Calculated properties

formula	space group	system	theory	remark	result
monoclinic AlV3O9	C2/c	vanadium vacancy defect, Wyckoff site 8f, x = 0.12, y = 0.1, z = 0.18	HSE06 hybrid DFT	further charges may be stable	transition level above valence band (-2/-3) 3.84 eV; transition level below conduction band (-2/-3) 0.05 eV
cubic Zn4OSe3	P-43m	-	HSE06 hybrid DFT	-	computed least direct gap 1.38 eV
AlN(11-20) on top of ilmenite-type CaSnO3(0001)	-	-	r²SCAN+rVV10	-	work of separation 1.35 J/m²; shortest distance across 1.90 Å; interface dipole 3.15 eV
tetragonal Co2RhPd2	I4/mmm	-	r2SCAN meta-GGA	-	net magnetic moment 1.18 μB/atom
tetragonal Ti2VCoIr2Al2	P-4m2	-	r2SCAN meta-GGA	-	volume 14.0 Å³/atom
orthorhombic La8In3Ga	Cmc21	-	r2SCAN meta-GGA	-	mean Bader basin volume (La) 28.7 Å³; mean Bader basin volume (In) 40.6 Å³; mean Bader basin volume (Ga) 35.0 Å³
tetragonal TiMoIr3Co3	P-4m2	-	BLYP	-	volume 13.8 Å³/atom
β-cryolite (sodium aluminum fluoride)	Immm	hole transport	r²SCAN + SOC	-	Seebeck coefficient at 600 K (doping 1e+18 per cm³) 872 μV/K; Seebeck coefficient at 600 K (doping 1e+19 per cm³) 674 μV/K; Seebeck coefficient at 600 K (doping 1e+20 per cm³) 475 μV/K; Seebeck coefficient at 600 K (doping 1e+21 per cm³) 276 μV/K
hexagonal pentaniobium trisilicide (Nb5Si3)	P63/mcm	dilute Si-site B	r2SCAN meta-GGA	with a chemical potential of -1.37 eV for the replaced atom	heat of solution from its element -0.31 eV
chalcopyrite copper gallium sulfide	-	-0.75% isotropic strain within the (001) plane	HSE06 hybrid DFT	-	strain normal to the (001) plane 0.853 %
PbBr2(001) on top of As2Te3(001)	-	-	r²SCAN+rVV10	-	work of separation 0.23 J/m²; shortest distance across 3.23 Å; interface dipole 0.05 eV
rhombohedral Rb2KGa3F12	R-3m	-	r2SCAN meta-GGA	-	energy above hull 5 meV/atom; cohesive energy 4.21 eV/atom; density 3.90 g/cm³